DFT results

compound & symmetry & method & result \\
\hline
PtAg3HgCu3 & Pmmm & r²SCAN & unit-cell volume (Z = 1) 122.6 Å³; volume per atom 15.33 Å³ \\
LaNi2Sb2 & P4/nmm & r²SCAN & unit-cell volume 202.4 Å³; number of atoms in the cell 10 \\
Al3 B2 P5 & No. 119 & GGA-PBEsol & unit cell volume 331.3 Å³; number of atoms in the cell 20 \\
Cl6 Fe1 Mn2 & No. 58 & HSE06+D3 & unit cell volume 378.9 Å³; number of atoms in the cell 18; volume per atom 21.05 Å³ \\
In1 S1 Te1 & No. 63 & HSE & unit-cell volume (12 atoms) 317.5 Å³; volume per atom 26.46 Å³ \\
Pt2 Rh2 Ti1 V3 & No. 69 & GAM & volume of the conventional unit cell 459.1 Å³; number of formula units Z 4 \\
G-La2Si2O7 & P21/c & r²SCAN & volume of the unit cell (Z = 4) 631.4 Å³ \\
Al2 Ir1 Os1 & No. 225 & GGA-PBEsol & unit cell volume 213.4 Å³; number of formula units Z 4 \\